First-principles data

Within r2SCAN meta-GGA, the (20$\bar{2}$3) surface of trigonal MnFe$_{6}$Ge$_{2}$ (P$\bar{3}$m1) is found to have a surface energy γ of 1.95 J m-2.